DFT results

formula & symmetry & case & functional & largest PM-state long-lived site magnetic moment along one axis calculated with DMFT [Bohr magnetons] & largest single-axis instantaneous local moment from dynamical mean-field theory [Bohr magnetons] \\
\hline
triclinic CuSnO$_{3}$ & P$\bar{1}$ & double counting: following, bands: r2scan, kelvin: 600 & r2SCAN+DMFT at 600 K, paramagnetic & 0.88 & 0.95 \\